Simulation summary

1. Ba3Sb2 (P-3m1), at 300 K: r2SCAN+rVV10 cutoff frequency for 50% of the phonon heat transport 30 cm^-1, cutoff frequency for 90% of the phonon heat transport 80 cm^-1
2. La2NiTiO6 (P21/c), at 300 K: r2SCAN+U cutoff frequency for 50% of the phonon heat transport 53 cm^-1, cutoff frequency for 90% of the phonon heat transport 176 cm^-1
3. SrO2 (C2/c), at 300 K: r2SCAN cutoff frequency for 50% of the phonon heat transport 73 cm^-1, cutoff frequency for 90% of the phonon heat transport 167 cm^-1
4. gamma-LiBO2, at 600 K: r2SCAN cutoff frequency for 50% of the phonon heat transport 151 cm^-1, cutoff frequency for 90% of the phonon heat transport 475 cm^-1